At the RPA+ on r²SCAN's orbitals level, diffusion of interstitial C in zinc-blende CdTe (q=0, unpaired electrons: 2) (remark: If the spin changes on the way, to 0 unpaired electrons, the barrier in r2SCAN could be as low as 0.78 eV; If the spin changes on the way, to 0 unpaired electrons, the barrier in HSE06 could be as low as 0.80 eV; this method missed its lab check) shows a three-dimensional diffusion barrier of 0.98 eV.
According to r²SCAN, AlGaCu₂Pd₂Ti₂ (P4̄m2) has a magnitude of CQ(Cu) of 1.33 MHz, a highest NQR transition frequency for Cu of 0.691 MHz, an electric field gradient Vzz at Ga of 0.38 ×10²¹ V/m², an EFG asymmetry parameter η at the Ga site of 0.00, a magnitude of CQ(Ga) of 1.56 MHz and a highest NQR transition frequency for Ga of 0.779 MHz.
At the r²SCAN level, Ag₂SO₃ (P2₁/c) shows a computed direct gap Eg^dir of 2.57 eV. In the lab, it shows an optical gap of 3.31 eV (powder, UV-vis diffuse reflectance).
According to r²SCAN+rVV10, C₁₀H₁₄CuN₂O₇S₂ (P1̄) has a 2p orbital population per C atom (occupied states) of 2.8, an occupied C 2p band center relative to the valence band maximum of -5.10 eV, a 2p orbital population per O atom (occupied states) of 5.0, an occupied O 2p band center relative to the valence band maximum of -3.57 eV, a 3p orbital population per S atom (occupied states) of 2.6 and an occupied S 3p band center relative to the valence band maximum of -3.79 eV.
According to r²SCAN+U, Ir₂FeBa₄O₁₀ (Cmc2₁) has a g(EF) of 0.23 per eV per atom.
At the r²SCAN level, SnCaK₂S₄ (P2/m) (remark: without LO-TO splitting) shows a highest optical phonon frequency at Γ of 287 cm-1.
At the N12 level, a neutral Sc vacancy (next to 8 Pd and 6 Sc) in Sc4IrPd3 (P4/mmm) (32-atom cell) shows a mean density of states in a window of roughly ±0.4 eV centred on EF of 0.668 states/eV per atom.
According to r²SCAN, Al₃PtLa (I4mm) has a total magnetic moment per atom of 0.00 μB/atom.
According to r²SCAN, Rh₂Se₃O₉ (P6₃/m) has a shear modulus of 23.2 GPa, a modulus of elasticity in tension of 58.5 GPa, a negative ratio of transverse to axial strain of 0.26, a crystal density of 4.88 g/cm^3, a bulk modulus −V(∂P/∂V) of 38.8 GPa and a universal anisotropy factor AU of 0.87.
According to r²SCAN with HSE06 band edges, the As_Cd defect in chalcopyrite CdSiAs₂ (under the most favorable growth conditions for the defect) has a midgap formation energy of 1.61 eV.
At the r²SCAN level, Cu₃SrBa₂F₁₄ (C2/c) shows a mean atomic volume of 13.6 Å³/atom.
At the r²SCAN level, UPtRb₂O₆ (Fm3̄m) shows a formation energy from the elements of -2.13 eV per atom.